Calculated properties

HSE06 gives La<sub>2</sub>BeGa<sub>2</sub>O<sub>7</sub> (space group P-42<sub>1</sub>m) a unit cell volume (24 atoms) of 317.5 Å³.
LDA predicts that HfPtSe<sub>4</sub> (space group P2/m) has a unit cell volume of 130.1 Å³ and a number of formula units Z of 1.
r2SCAN+rVV10 gives Hg8Cd7WTe8S8 (space group P1) a cell volume V (Z = 1) of 949.8 Å³.
PBE gives Al a cell volume of 66.10 Å³, a number of atoms in the cell of 4 and a volume per atom of 16.53 Å³.
LAK gives Cd<sub>3</sub>In<sub>2</sub>SiO<sub>8</sub> (space group Cm) a volume of the unit cell of 381.9 Å³, a number of formula units Z of 2 and a volume per atom of 13.64 Å³.
PBEsol gives YLu<sub>2</sub>Cu<sub>3</sub> (space group P4/mmm) a volume of the unit cell (Z = 1) of 114.7 Å³ and a volume per atom of 19.12 Å³.
r2SCAN+rVV10 predicts that V<sub>4</sub>Al<sub>5</sub> (space group I4/mmm) has a volume of the conventional unit cell of 254.8 Å³ and a number of formula units Z of 2.
r²SCAN gives Na<sub>3</sub>BO<sub>3</sub> (space group P6<sub>3</sub>/m) a volume of the conventional unit cell of 168.8 Å³, a number of formula units Z of 2 and a volume per atom of 12.06 Å³.
PBE+D3(BJ) predicts that NaLiBa<sub>2</sub>Sb<sub>2</sub> (space group P-62m) has a conventional cell volume of 589.2 Å³ and a number of formula units Z of 3.
r²SCAN gives Na<sub>3</sub>CuGeSi<sub>3</sub> (space group Pmn2<sub>1</sub>) a volume of the unit cell of 340.0 Å³ and a number of formula units Z of 2.
rev-vdW-DF2 gives Pt<sub>3</sub>SSe<sub>2</sub>Te<sub>3</sub> (space group P3m1) a unit cell volume (9 atoms) of 200.7 Å³.
MACE-MPA-0 (machine-learned potential) gives CuAg<sub>2</sub>N (space group C2/m) a unit cell volume (Z = 4) of 226.9 Å³.
vdW-DF2 gives Li<sub>3</sub>Sb (space group Pm-3n) a unit cell volume (Z = 2) of 150.7 Å³.
PBEsol predicts that ordered Cd<sub>0.25</sub>Zn<sub>0.75</sub>O (space group Cm) has a unit cell volume (16 atoms) of 204.6 Å³.
HSE06 gives Gd<sub>2</sub>Si<sub>2</sub>O<sub>7</sub> (space group C2/m) a volume of the conventional unit cell of 296.7 Å³, a number of atoms in the cell of 22 and a volume per atom of 13.48 Å³.
r2SCAN+rVV10 gives V<sub>2</sub>Ru (space group I4/mmm) a cell volume (Z = 2) of 78.54 Å³ and a volume per atom of 13.09 Å³.
HSE06 gives CsKBaMnBr<sub>6</sub> (space group P3m1) a unit cell volume of 422.7 Å³, a number of formula units Z of 1 and a volume per atom of 42.27 Å³.
EAM (force field) gives MoPd<sub>3</sub> (space group R-3m) a unit cell volume (hexagonal axes, 12 atoms) of 185.1 Å³.
PBE gives CrSi (space group Pm-3m) a volume of the conventional unit cell of 24.04 Å³ and a number of formula units Z of 1.
PBEsol predicts that K<sub>3</sub>Au<sub>3</sub>P<sub>2</sub> (space group R-3m) has a unit cell volume (hexagonal axes, Z = 3) of 623.8 Å³.
PBEsol predicts that CdS (space group P6<sub>3</sub>mc) has a volume of the conventional unit cell of 395.2 Å³, a number of formula units Z of 8 and a volume per atom of 24.70 Å³.
r²SCAN predicts that monoclinic CaSi<sub>2</sub>O<sub>5</sub> has a volume of the unit cell (Z = 4) of 321.3 Å³ and a volume per atom of 10.04 Å³.
HISS predicts that TiS<sub>2</sub> (space group P4<sub>2</sub>/mnm) has a conventional cell volume of 115.6 Å³ and a number of atoms in the cell of 6.
PBEsol gives BaO<sub>6</sub>Cl<sub>2</sub> (space group Fdd2) a volume of the unit cell of 1209 Å³ and a number of formula units Z of 8.
r²SCAN gives SbOCl (space group P4/nmm) a conventional cell volume of 109.2 Å³ and a number of formula units Z of 2.
PET-OMat-S (machine-learned potential) gives SrCaGeS<sub>4</sub> (space group Fdd2) a volume of the unit cell (56 atoms) of 1500 Å³.
PBEsol predicts that SrH<sub>2</sub> (space group Fm-3m) has a volume of the conventional unit cell of 195.0 Å³ and a number of formula units Z of 4.
PET-OMat-S (machine-learned potential) predicts that AuFeTe<sub>2</sub> (space group P-3m1) has a unit-cell volume of 84.89 Å³, a number of atoms in the cell of 4 and a volume per atom of 21.22 Å³.
PBEsol gives YAg<sub>2</sub> (space group I4/mmm) a unit cell volume (Z = 2) of 122.8 Å³.
r²SCAN gives Ca3Al3Sn2NbO14 (space group P321) a conventional cell volume (Z = 1) of 294.2 Å³ and a volume per atom of 12.79 Å³.
r²SCAN predicts that NaV<sub>8</sub>O<sub>14</sub> (space group Pmc2<sub>1</sub>) has a unit cell volume (46 atoms) of 471.0 Å³ and a volume per atom of 10.24 Å³.
r²SCAN predicts that Ti4Nb2Ga3C3 (space group C2/c) has a conventional cell volume (48 atoms) of 663.8 Å³.